Calculated properties

1. CsSrF3 (space group Pm-3m): r²SCAN Fröhlich α (electrons) 6.86, mean longitudinal optical phonon energy 26 meV
2. Mg2GeO4 (magnesium orthogermanate) (space group Fd-3m): r²SCAN Fröhlich α (electrons) 1.43, binding energy of the electron polaron 127 meV, effective mass of the electron polaron 0.46 m_0, Fröhlich electron-phonon coupling parameter for holes 3.84, polaronic binding energy of a hole 353 meV, polaron mass for holes 7.6 m_0